Simulation summary

Task: estimate the the study of adsorption in HSE06+D4 (starting from r2SCAN's structures) result for the (001) facet of Ba2 Ge5 Zn3 (space group #115).
Answer: adsorption energy of N by HSE06+D4 -0.09 eV